| Crystal | Symmetry | Method | Result |
|---|---|---|---|
| rhombohedral InGa4As5 | R3m | PBEsol | cell volume V (hexagonal axes) 712.3 Å³; number of formula units Z 3 |
| rock-salt HfN | - | PBEsol | conventional cell volume (Z = 4) 91.69 Å³ |